Computed values

| crystal | symmetry | method | remark | magnetocrystalline anisotropy energy (MAE, easy axis positive) [meV/atom] | MCA energy density (+ easy axis, − easy plane) [MJ/m³] |
|---|---|---|---|---|---|
| Ca2CdCo3 | R-3m, no. 166 | PBEsol | doubtful | 0.052 | 0.489 |
| Mn3NPt | P-4m2, no. 115 | PBEsol | doubtful | -0.454 | -6.425 |